Computed values

| Crystal | Symmetry | System | Theory | Result |
|---|---|---|---|---|
| Al₂NP | No. 166 | - | DFT (PBE) | calculated bandgap energy 0.0 eV |
| URuGe | No. 62 | no spin | r2SCAN meta-GGA | average volume per atom 19 A^3/atom |